{"formula": "Cu2Sn3SiN4", "sg": "P-42_1m, No. 113", "xc": "r²SCAN+rVV10", "net magnetic moment [μB per formula unit]": 0.00}
{"formula": "CsCl-type CrFe", "xc": "DFT-PBE", "remark": "another spin order may be lower", "net magnetic moment [μB per formula unit]": 1.90}
{"formula": "InAlP2", "sg": "Cm, No. 8", "xc": "HSEsol", "net magnetic moment [μB per formula unit]": 0.00}
{"formula": "Rb6Al3H4F11", "sg": "Pmm2, No. 25", "xc": "DFT-r2SCAN", "net magnetic moment [μB per formula unit]": 0.00}